Simulation summary

crystal & space group & system & functional & remark & result \\
\hline
DyGaI3Br & P21/c, no. 14 & - & r2SCAN+rVV10 & - & formation enthalpy -1.26 eV/atom \\
melt-quenched amorphous TaLuOx (Ta:Lu = 69:31) & - & - & r2SCAN+rVV10 & a learned potential made the glass & mass density ρm 7.877 g/cm³; Young's modulus of elasticity 88.644 GPa; average cation coordination number 5.854; average bond length 2.059 Å; per-atom formation energy -3.231 eV/atom \\
L10 CoNi & P4/mmm & started as Cmmm & PET-OMat-S (machine-learned potential) & - & relative energy E_rel (reference: P4/mmm structure) 0.22 meV per atom \\
C12H14O2S & P-1 & - & r2SCAN+rVV10 & - & me* at 2° from [110] 3.1 m_0; me* at 7° from [1−10] 4.9 m_0; electron effective mass perpendicular to the ab plane 24 m_0 \\
HfNbN2 & P4/mmm, no. 123 & - & r2SCAN & - & mass per unit volume 11.13 g/cm³; energy relative to competing phases 129 meV per atom; cohesive energy per atom 7.12 eV/atom; density of states at the Fermi energy 0.43 per eV per atom \\
cesium pyrosulfate & C2/c, no. 15 & - & r2SCAN & - & principal EFG component Vzz at the Cs site 7.02 ×10²¹ V/m²; Cs-site field-gradient asymmetry parameter 0.68; magnitude of e²qQ/h at the Cs site 0.582 MHz; maximum cesium nuclear quadrupole resonance (NQR) frequency 0.119 MHz; principal EFG component Vzz at the S site 7.86 ×10²¹ V/m²; S-site field-gradient asymmetry parameter 0.11 \\
ordered LiBa0.5Sr0.5H3 & Fm-3m, no. 225 & - & r2SCAN shifted to the HSE06 gap & - & static index of refraction (electronic only) 2.05; high-frequency dielectric constant 4.19; 589 nm refractive index 2.13; Abbe value 17; absorption threshold for vertical transitions at α = 1 μm⁻¹ 3.72 eV; computed absorption onset energy minus bandgap 0.66 eV \\
rhombohedral BaTiO3 & R3m & Ta on Ti's site & HSE06 & further charges may be stable & E(1+/0) - E_VBM 3.37 eV; E_CBM - E(1+/0) 0.83 eV \\